Simulation summary

When monoclinic Cd1 Rh1 Sr2 (P21/m) is calculated with DFT-r2SCAN, the calculated energy band gap is 0.00 eV.
In the lab, unstrained Cr3Ge (A15, Pm-3n) shows a band gap of 0 eV (a metal, no gap). We ran mBEEF on A15 Cr3Ge (-0.5% uniaxial strain along [111]) and found that its calculated energy band gap is 0.00 eV.
We ran DFT-HSE06 on Na5OsO4N (Cmcm) and found that its calculated energy band gap is 2.49 eV.
When monoclinic Se1 Sn1 Te1 (C2/m) (on the lattice of PtSeTe) is calculated with BEEF-vdW, the calculated energy band gap is 0.00 eV.
We ran DFT-HSE06 on rhombohedral Au1 Cs6 K2 Tl11 (R-3c) and found that its calculated energy band gap is 0.75 eV.
We ran DFT-PBEsol on monoclinic C2 Cr3 N2 Nb1 (C2/m) and found that its calculated energy band gap is 0.00 eV.
When rhombohedral Mg3 S3 Se2 Zn2 (R3m) is calculated with DFT-HSE06, the calculated energy band gap is 3.12 eV.
We ran DFT-HSE06 on monoclinic Ni1 Pd4 Pt1 (C2/m) and found that its calculated energy band gap is 0.00 eV.